Simulation summary

1. BaPdC3 (P6/mmm): a learned potential, on a structure that the potential relaxed and DFT didn't volume by a learned potential, on a structure that it relaxed and DFT didn't 15.87 Å³ per atom, formation energy by a learned potential, on a structure that it relaxed and DFT didn't -0.255 eV per atom, energy above rivals by a learned potential, on a structure that it relaxed and DFT didn't 52 meV per atom